First-principles data

Q: What does hybrid DFT (HSE06) give for AuHgAg2F8 [P-1]?
A: The computed gap of one spin is 2.91 eV.

Task: estimate the DFT-LDA result for NbInMg2O6 [R3].
Answer: mean electron effective mass 1.17 m_e

Q: What does DFT (r2SCAN) give for K2MoO6Se [P21/c]?
A: The mean Bader charge (K) is 0.89 e, the mean Bader charge (Mo) is 2.74 e, the mean Bader charge (Se) is 2.03 e and the mean Bader charge (O) is -1.09 e.

Task: estimate the DFT (r2SCAN) result for ThNaKF6 [P-3].
Answer: mean electron effective mass 11.00 m_e

Task: estimate the PET-MAD-S 1.6 (machine-learned potential) result for CuHgCa2P2 [P-6m2].
Answer: shear modulus (Hill average) 24.90 GPa, Young's modulus (Hill average) 65.95 GPa, elastic constant C11 109.4 GPa, elastic constant C12 68.03 GPa, elastic constant C13 40.79 GPa and elastic constant C33 71.50 GPa

Task: estimate the DFT (r2SCAN) result for a dilute Mn solute in Co4Pt5 [I4/mmm] (remark: it replaces Co).
Answer: heat of solution at saturation 0.43 eV, change of volume 4.5 Å³ per solute atom and solute moment -3.9 μB

Q: What does DFT (r2SCAN) give for arsenic replacing germanium or silicon at the interface between the Ge layer and the Si0.25Ge0.75(001) substrate (0.79×10¹⁴ cm⁻²) (remark: the alloy is an ordered stand-in)?
A: The segregation energy (from the interior of Si0.25Ge0.75) is 0.00 eV and the segregation energy (from the interior of Ge) is -0.01 eV.

Task: estimate the r2SCAN+rVV10 result for Tm3Sr4LiSe8 [R-3m].
Answer: nearest neighbours (Tm–Se) 2.84 Å, nearest neighbours (Li–Se) 2.86 Å and nearest neighbours (Sr–Se) 3.05 Å

Task: estimate the DFT (r2SCAN) result for MoRh6Pt [P4/mmm].
Answer: colour CIELAB (L*) 89, colour CIELAB (a*) 0.00, colour CIELAB (b*) 1 and colour CIELAB (C*) 1

Task: estimate the r2SCAN+U result for Cr3MgTl2F12 [R-3m].
Answer: states at the Fermi level 0.24 per eV per atom

Q: What does DFT (r2SCAN) give for GaZn2Au8 [C2/m]?
A: The states at the Fermi level per eV per atom of its element (Au 5d) is 0.072, the states at the Fermi level per eV per atom of its element (Zn 3d) is 0.005, the states at the Fermi level per eV per atom of its element (Ga 4s) is 0.14 and the states at the Fermi level per eV per atom of its element (Ga 4p) is 0.35.

Q: What does DFT (r2SCAN) give for Al3Zr5C2 [P21/m]?
A: The volume is 17 Å³/atom.

Q: What does DFT (r2SCAN) give for HgP2 [R3m]?
A: The Frohlich mass (hole) is 0.78 m_e and the Frohlich mass (electron) is 0.27 m_e.

Task: estimate the HSE06 with spin–orbit coupling result for conduction electrons in discandium trisulfide [Fddd].
Answer: highest power factor over relaxation time (300 K) 12 ×10¹⁰ W/(m K² s), highest power factor over relaxation time (600 K) 30 ×10¹⁰ W/(m K² s) and highest power factor over relaxation time (900 K) 47 ×10¹⁰ W/(m K² s)

Q: What does HISS give for MnTl2Cl2Br4(101) surface [I4/mmm] (11.4 Å thin film)?
A: The net magnetic moment is 0.3 μB/atom.

Q: What does r2SCAN+rVV10 give for TlNa7Cl8 [R-3m]?
A: The shear modulus is 16 GPa and the Young's modulus is 41 GPa.